[r2SCAN+rVV10 with HSE06 band edges] BeS(110) [F-43m] with an AlF3(10-14) [R-3c] overlayer: ΔEv (film relative to the substrate) = -5.10 eV, ΔEc (film relative to the substrate) = 1.57 eV
[r2SCAN+rVV10 with HSE06 band edges] WSe2(0001) [P63/mmc] with a BN(110) [F-43m] overlayer: ΔEv (film relative to the substrate) = -2.93 eV, ΔEc (film relative to the substrate) = 1.45 eV
[r2SCAN+rVV10 with HSE06 band edges] TiNiSn(110) [F-43m] with a SrZrO3(110) [Pm-3m] overlayer: ΔEv (film relative to the substrate) = -3.40 eV, ΔEc (film relative to the substrate) = 0.849 eV
[r2SCAN+rVV10 with HSE06 band edges] C2/m As2Te3(100) on Fm-3m BaO(100): ΔEv (film relative to the substrate) = 0.709 eV, ΔEc (film relative to the substrate) = -1.85 eV
[r2SCAN+rVV10 with HSE06 band edges] WSe2(0001) [P63/mmc] with a NaLuS2(0001) [R-3m] overlayer: ΔEv (film relative to the substrate) = 0.896 eV, ΔEc (film relative to the substrate) = 2.73 eV
[r2SCAN+rVV10 with HSE06 band edges] SrSnO3(010) [Pnma] with a Ba2CaWO6(001) [I4/m] overlayer: ΔEv (film relative to the substrate) = -0.110 eV, ΔEc (film relative to the substrate) = 0.561 eV
[r2SCAN+rVV10 with HSE06 band edges] Cs2PbCl6(100) [Fm-3m] with a Cu3TaS4(100) [P-43m] overlayer: ΔEv (film relative to the substrate) = 1.60 eV, ΔEc (film relative to the substrate) = 2.02 eV
[r2SCAN+rVV10 with dielectric-dependent hybrid r2SCAN band edges] ZnSnP2(110) [I-42d] with an AgInS2(110) [I-42d] overlayer (remark: not checked against measurements): ΔEv (film relative to the substrate) = -0.66 eV, ΔEc (film relative to the substrate) = -0.68 eV
[r2SCAN+rVV10 with HSE06 band edges] GeTe(11-20) [R3m] with a Tb2O2Te(103) [I4/mmm] overlayer (remark: 4f levels left out): ΔEv (film relative to the substrate) = -0.662 eV, ΔEc (film relative to the substrate) = 0.397 eV
[r2SCAN+rVV10 with HSE06 band edges] P42/nmc HfO2(100) on R-3m SrZrN2(10-14): ΔEv (film relative to the substrate) = -2.22 eV, ΔEc (film relative to the substrate) = 2.93 eV
[HSE06 hybrid DFT] InGaP2(112) [P-4m2] [zincblende (110)] with a CuInS2(110) [I-42d] overlayer, fit 2 (remark: not checked against measurements): ΔEv (film relative to the substrate) = -0.06 eV, ΔEc (film relative to the substrate) = -0.66 eV
[r2SCAN+rVV10 with HSE06 band edges] ScAlN2(110) [Pmc21] [wurtzite (10-10)] with a Bi12SiO20(110) [I23] overlayer: ΔEv (film relative to the substrate) = -0.63 eV